Computed values

Within HSE06 hybrid DFT, MgCdZnSeS₂ (C2) (remark: doubtful: it includes the strain energy of another functional's geometry) is found to have an E_mix (ref. MgCdZnS₃ and MgCdZnSe₃, both Imm2) of 1.478 meV atom⁻¹.